DFT results

Q: What does HSE06 give for the Al_Mg defect in magnesium cadmium sulfide (MgCd3S4) in P-43m, no. 215?
A: The trap level Et − Ev (+1/0) is 2.65 eV and the trap depth Ec − Et (+1/0) is 0.04 eV.